Computed values

| formula | space group | system | method | remark | result |
|---|---|---|---|---|---|
| tetragonal Bi₂Ga₂Sn | P4/mbm, tetragonal | - | r2SCAN+rVV10 | - | ΔHf 0.21 eV atom⁻¹ |
| monoclinic Br₄NbOTl | C2, monoclinic | - | r2SCAN and r2SCAN+rVV10 | signs depend on the cell's orientation | optical-phonon contribution to the Pockels tensor element r22 7.46 pm/V; optical-phonon contribution to the Pockels tensor element r43 3.91 pm/V; optical-phonon contribution to the Pockels tensor element r32 0.35 pm/V; optical-phonon contribution to the Pockels tensor element r12 1.42 pm/V; optical-phonon contribution to the Pockels tensor element r61 1.17 pm/V; optical-phonon contribution to the Pockels tensor element r63 -1.66 pm/V |
| Sr3Sb2P | P-62m | +3.6% shear strain between [1-100] and [11-20] | DFT (LDA) | - | computed band gap Eg 0.00 eV |
| trigonal HgMgTe₄Zn₂ | P3m1, trigonal | (11-20) slab, t_film = 8.8 Å | DFT-PBEsol | - | surface energy per unit area 0.23 J/m² |
| monoclinic In₇La₃Pd₄ | C2/m, monoclinic | - | DFT-r2SCAN | - | mean atomic volume 23.3 Å³ per atom |
| Zr2TiAl3 | P63/mmc | - | DFT-r2SCAN | - | G-modulus 67 GPa |
| tetragonal Al₂SSi | I-42d, tetragonal | (110) slab, t_film = 15.7 Å | HISS | - | surface ionization energy 5.68 eV |
| La3Ir3O11 | Pn-3 | dilute Sb solute | DFT-r2SCAN | it replaces Ir; with a chemical potential of -0.71 eV for the replaced atom | solution energy referenced to the solute's elemental chemical potential -3.27 eV |